DFT results

When NaYAt4 in #10 is calculated with r²SCAN+rVV10, the ΔHf is -1.30 eV per atom.

We ran DFT-r2SCAN on YAlS3 in #148 and found that its ΔHf is -1.73 eV per atom.